Calculated properties

* ZnInGaTe3S (space group P1): MACE-MPA-0 (machine-learned potential) volume of the conventional unit cell 216.5 Å³, number of formula units Z 1
* Ca-Pd-Au compound CaPd2Au4 (space group I4/mmm): r2SCAN cell volume (14 atoms) 259.3 Å³
* Co-Au-Sn compound CoAuSn4 (space group P4/mmm): LDA volume of the unit cell 128.1 Å³, number of atoms in the cell 6
* EuAl3CmO7 (space group Cmm2): r2SCAN unit cell volume (48 atoms) 633.6 Å³
* rock-salt AlP (space group Fm-3m): HSE06 unit cell volume 127.3 Å³, number of atoms in the cell 8
* platinum nickel silicide Pt3NiSi4 (space group P21/m): PBEsol conventional cell volume (Z = 2) 226.2 Å³, volume per atom 14.14 Å³
* zinc chromium aluminum oxide Zn4CrAlO7 (space group P63/mmc): PBE+U unit cell volume (26 atoms) 295.9 Å³, volume per atom 11.38 Å³
* TiCo5 (space group Cm): PBEsol unit cell volume 131.2 Å³, number of atoms in the cell 12, volume per atom 10.93 Å³